DFT results

| crystal | symmetry | method | remark | result |
|---|---|---|---|---|
| ScMo2Al4 | #139 | PBEsol | - | volume of the conventional unit cell 228.1 Å³; number of formula units Z 2 |
| ordered Ti0.5Hf0.5Fe2 | #216 | PBEsol | doubtful | volume of the conventional unit cell 309.2 Å³; number of atoms in the cell 24 |
| barium zirconium selenide | #62 | vdW-DF3-opt2 | - | volume of the conventional unit cell (Z = 4) 539.4 Å³ |
| gallium dibromide | #12 | rVV10 | - | volume of the conventional unit cell (12 atoms) 383.8 Å³ |
| palladium tetrafluoride | #43 | PBEsol | - | volume of the conventional unit cell (Z = 8) 510.3 Å³ |
| alpha-Sm | R-3m | revTPSS | - | volume of the conventional unit cell (hexagonal axes, 9 atoms) 292.2 Å³; volume per atom 32.47 Å³ |
| ordered LiCd0.5Zn0.5Sb | #122 | r2SCAN+rVV10 | - | volume of the conventional unit cell 543.4 Å³; number of atoms in the cell 24 |
| TlCrSnBr6 | P312 | r2SCAN+U+rVV10 | - | volume of the conventional unit cell 301.5 Å³; number of atoms in the cell 9 |
| Ag3Ga4 | Amm2 | PET-MAD-S 1.6 (machine-learned potential) | - | volume of the conventional unit cell 245.6 Å³; number of atoms in the cell 14; volume per atom 17.54 Å³ |
| CsPd2P2 | Cmcm | r2SCAN+rVV10 | - | volume of the conventional unit cell 486.6 Å³; number of atoms in the cell 20 |
| AgAlSiTe4 | #82 | PET-MAD-S 1.6+D3(BJ) (machine-learned potential) | - | volume of the conventional unit cell (Z = 2) 420.8 Å³ |
| VFe2AlB4 | Pmmm | r2SCAN | - | volume of the conventional unit cell 68.64 Å³; number of formula units Z 1 |
| V3Si5P | #5 | r2SCAN | - | volume of the conventional unit cell (Z = 2) 222.5 Å³; volume per atom 12.36 Å³ |
| Ga2SbTe2Se2 | #8 | r2SCAN | - | volume of the conventional unit cell 422.2 Å³; number of atoms in the cell 14 |
| In7N2P4As | #160 | GFN1-xTB (tight binding) | - | volume of the conventional unit cell (hexagonal axes, Z = 3) 1010 Å³ |
| NiAl9 | P-6m2 | MACE-MPA-0 (machine-learned potential) | - | volume of the conventional unit cell 156.9 Å³; number of formula units Z 1 |
| YPtSi2 | #71 | r2SCAN | - | volume of the conventional unit cell 575.4 Å³; number of formula units Z 8 |
| ordered GaSb0.75P0.25 | #215 | MACE-MPA-0 (machine-learned potential) | - | volume of the conventional unit cell (8 atoms) 218.2 Å³ |
| KGaTe2 | #12 | PBEsol | - | volume of the conventional unit cell 240.5 Å³; number of formula units Z 2 |
| Ca3Mg2Al | #123 | PET-MAD-S 1.6 (machine-learned potential) | - | volume of the conventional unit cell 177.6 Å³; number of formula units Z 1; volume per atom 29.60 Å³ |
| La3Ru | #62 | r2SCAN | - | volume of the conventional unit cell 498.4 Å³; number of atoms in the cell 16 |
| Cr3BC | #63 | PBE | - | volume of the conventional unit cell (20 atoms) 184.0 Å³; volume per atom 9.200 Å³ |
| Ca2Ni4ZnSb3 | #115 | r2SCAN | - | volume of the conventional unit cell 186.1 Å³; number of atoms in the cell 10; volume per atom 18.61 Å³ |
| NbTeF2 | #71 | r2SCAN+rVV10 | - | volume of the conventional unit cell 325.1 Å³; number of atoms in the cell 16 |
| anti-rutile dititanium nitride | - | r2SCAN+rVV10 | - | volume of the conventional unit cell 73.20 Å³; number of atoms in the cell 6 |
| ordered K0.5Na0.5Bi | #123 | r2SCAN+rVV10 | - | volume of the conventional unit cell 121.2 Å³; number of atoms in the cell 4; volume per atom 30.31 Å³ |
| cubic cadmium sulphide | #216 | HSE06 | - | volume of the conventional unit cell 204.0 Å³; number of atoms in the cell 8; volume per atom 25.50 Å³ |
| In3Ga5Al2Sb10 | Pm | PBE | - | volume of the conventional unit cell 639.8 Å³; number of formula units Z 1 |
| K2PtS2 | #71 | r2SCAN | - | volume of the conventional unit cell (10 atoms) 241.6 Å³; volume per atom 24.16 Å³ |
| TlCdSnCl5 | #15 | r2SCAN+rVV10 | - | volume of the conventional unit cell 986.6 Å³; number of atoms in the cell 32; volume per atom 30.83 Å³ |
| ordered Mg0.25Cd0.25Zn0.5O | #25 | r2SCAN | - | volume of the conventional unit cell (8 atoms) 102.7 Å³; volume per atom 12.83 Å³ |
| Mn3Al2Ge | #65 | r2SCAN | - | volume of the conventional unit cell (Z = 2) 166.6 Å³; volume per atom 13.88 Å³ |